DFT results

| compound | symmetry | method | magnetic moment [μB/formula unit] |
|---|---|---|---|
| VMoTe4 | P-6m2, hexagonal | optB88-vdW | 0.96 |
| Rh3La5Se2 | R-3m, rhombohedral | r2SCAN | 0.00 |